Simulation summary

Formula, Symmetry, Case, Method, Remark, Result
monoclinic Pd4Au3Sn2, No. 12, -, r²SCAN, -, elastic modulus c46 -8.4 GPa
amorphous Ge25As24Te51, -, -, r2SCAN+rVV10, a learned potential made the glass, harmonic vibrational heat capacity per unit mass at 500 K 0.243 J g⁻¹ K⁻¹; harmonic vibrational heat capacity per unit mass at 600 K 0.244 J g⁻¹ K⁻¹
amorphous Al14Ta9Te77 oxide, -, -, r²SCAN, a learned potential made the glass, static relative permittivity 18.117
tetragonal MgMnSe2, No. 123, 1 + 1 superlattice, AM05, not the ground state, E_form -0.70 eV per atom
orthorhombic Sn2Se2S, No. 71, -, r2SCAN+rVV10, -, shortest Sn–S bond length 2.69 Å; shortest Sn–Se bond length 2.75 Å
monoclinic BaSr4Pd, No. 15, -, r²SCAN, "metallic, and in good metals electrons carry most of the heat", B/G 1.58; longitudinal elastic wave velocity (vl) 2.63 km/s; shear wave velocity 1.54 km/s; Debye velocity 1.71 km/s; Debye temperature θD 139 K; minimum phonon thermal conductivity 0.24 W/mK
monoclinic SrInO2(NO2), No. 14, -, r²SCAN, -, D_calc 4.80 g/cm³; energy relative to competing phases 85 meV per atom; cohesive energy per atom 4.57 eV per atom
Ca2Y2O5, Cmce, -, r²SCAN, -, "a-axis lattice thermal conductivity at 300 K (r2SCAN, phonon BTE) 3.48 W/mK; κL along b at 300 K (r2SCAN, phonon BTE) 2.96 W/mK; κph ∥ c (300 K, BTE, r2SCAN) 3.67 W/mK; Λ50 at 300 K (phonon BTE, r2SCAN) 11.3 nm; average lattice thermal conductivity κL at 300 K without isotope scattering (Boltzmann transport equation, r2SCAN) 3.37 W/mK; 4ph scattering rate Γ_4ph normalised by the total rate for heat-carrying modes at 300 K (BTE with r2SCAN force constants) 10.4 %"
BiTeI, P3m1, -, PBE+D3, -, static dielectric constant 27.3
Ba4Bi3MnO12, Im-3m, -, r²SCAN, -, density of states at the Fermi energy including spin-orbit interaction 0.05 per eV per atom
rhombohedral Rb3Au3As2, No. 166, -, "PBEsol, with HSE06's band energies", -, "hole weighted mobility μw (mobility × DOS mass^(3/2)) 41 cm²/(V s); in-plane hole mobility (ab plane of a tetragonal, trigonal or hexagonal crystal) 7 cm²/(V s)"
(001)-oriented orthorhombic Cs2AgTaSe4 surface, No. 70, -, r²SCAN, -, valence band maximum below the vacuum level 4.60 eV
Sc4CoNi2, I4/mmm, -, r²SCAN, -, G-modulus 48 GPa; Young modulus 122 GPa
trigonal BaHfV2O8, No. 164, -, r²SCAN, -, E_form -3.10 eV per atom
hexagonal Hf9W4As, No. 194, -, r²SCAN, -, 5d-projected local density of states at the Fermi level per eV per hafnium atom 0.53; 5d-projected local density of states at the Fermi level per eV per tungsten atom 0.46; 4s-projected local density of states at the Fermi level per eV per arsenic atom 0.010; 4p-projected local density of states at the Fermi level per eV per arsenic atom 0.041
cubic KY3F10, -, zirconium atom occupying an yttrium lattice site, HSE, -, trap level Et − Ev (0/+1) 7.16 eV; trap depth Ec − Et (0/+1) 2.00 eV; trap level Et − Ev (-3/-2) 8.97 eV; trap depth Ec − Et (-3/-2) 0.19 eV